First-principles data

compound; symmetry; method; bulk modulus K [GPa]
PS₃F; Pc, #7; r²SCAN+rVV10; 12